crystal  symmetry  functional  RPA mass density [g/cm³]  expt.
Ga2 Ge1 O5  Pnnm  derived from the RPA on the volume (on r2SCAN's orbitals)  4.95  density 4.98 g/cm³